Computed values

We ran r²SCAN on the RbY(SeO$_{3}$)$_{2}$(1 0 2) surface (No. 62) and found that its specific surface energy is 0.4 J/m².